DFT results

r2SCAN+rVV10 gives Sb4SiTe7 (P-3m1, no. 164) a nearest neighbours (Si–Te) of 2.92 Å and a nearest neighbours (Sb–Te) of 2.99 Å.

r2SCAN+rVV10 shifted to the HSE06 gap gives C14H2F10N2 (P21/c) a refractive index at 589 nm (at 8° from c) of 1.72, a refractive index at 589 nm (along b) of 1.75 and a refractive index at 589 nm (nearly perpendicular to the bc plane) of 2.40.

r2SCAN predicts that LaYNi2B2N2 (P4mm) has a formation energy of -1.1 eV/atom.

r2SCAN predicts that yttrium gold gallium germanide (Y3AuGa3Ge2) (P-62m, no. 189) has a permittivity at 633 nm (ε1) of 5.1 and a permittivity at 633 nm (ε2) of 22.

r2SCAN+rVV10 predicts that PaOBr (C2/m) has an electrons per atom (filled shells, Pa 6d) of 1.8, a band centre from the valence band top (filled shells, Pa 6d) of -4.99 eV, an electrons per atom (filled shells, Pa 5f) of 1.8, a band centre from the valence band top (filled shells, Pa 5f) of -1.43 eV, an electrons per atom (filled shells, O 2p) of 4.5 and a band centre from the valence band top (filled shells, O 2p) of -6.52 eV.

r2SCAN with HSE06 band edges predicts that a N dopant on an O site in lutetium niobium oxide (LuNbO4) (P2/c, no. 13) (site 4g at 0.26 0.44 0.98) (remark: further charges may be stable) has a transition level above valence band (+3/+2) of 1.54 eV, a transition level below conduction band (+3/+2) of 3.43 eV, a transition level above valence band (+2/-1) of 1.86 eV and a transition level below conduction band (+2/-1) of 3.11 eV.

r2SCAN predicts that the Heusler Co2GaTa(110) surface (top layer Co2GaTa, then Co2GaTa) has an outer atoms move out from slab middle (Co) of -0.11 Å, an outer atoms move out from slab middle (Ta) of -0.02 Å and an outer atoms move out from slab middle (Ga) of 0.09 Å.

r2SCAN + spin-orbit coupling predicts that AsFrS3 (Immm, no. 71) has a valence spin splitting of 0.00 meV, a valence spin splitting coefficient α of 0.00 eV Å, a conduction spin splitting of 0.00 meV and a conduction spin splitting coefficient α of 0.00 eV Å.

r2SCAN predicts that La2CdGe3 (Fmmm) has a bulk modulus under hydrostatic pressure of 66 GPa and a highest vibration at Γ, without the longitudinal shift of 232 cm⁻¹.

r2SCAN+rVV10 predicts that the La-Mg-Bi compound LaMgBi2 (P4/nmm, no. 129) has a net magnetic moment of 0.1 μB/atom.

r2SCAN predicts that chromium tin selenide (CrSn2Se4) (Pbam, no. 55) has a magnetisation of 0.17 T and a spin polarisation at Fermi level of 30 %.

r2SCAN+rVV10 gives francium yttrium zinc selenide (FrYZnSe3) (Cmcm, no. 63) a quadrupole coupling size (Zn) of 11.3 MHz and a highest NQR line (Zn) of 3.38 MHz.

r2SCAN gives barium platinum sulfide (BaPt2S4) (P21/m, no. 11) (at 600 K) a lattice thermal conductivity within one 100 nm grain (a) of 1.2 W/(m K), a lattice thermal conductivity within one 100 nm grain (b) of 1.9 W/(m K) and a lattice thermal conductivity within one 100 nm grain (c) of 0.69 W/(m K).

r2SCAN predicts that the 193Ir Mössbauer spectrum of cerium manganese iridium silicide (CeMnIrSi2) (I-4m2, no. 119) has an isomer shift against Ir metal (Ir) of 0.18 mm/s.

HSE06 gives rubidium indium sulfide (Rb3InS3) (C2/m, no. 12) a calculated band gap of 3.4 eV.

SevenNet-0 (machine-learned potential) gives scandium iridium palladium silicide (Sc2Ir3PdSi4) (P-4m2, no. 115) (on the lattice of La2Ir3PdSi4) an elastic constant C11 of 97.78 GPa, an elastic constant C12 of 54.91 GPa, an elastic constant C13 of 86.58 GPa, an elastic constant C33 of 157.4 GPa and an elastic constant C44 of 12.69 GPa.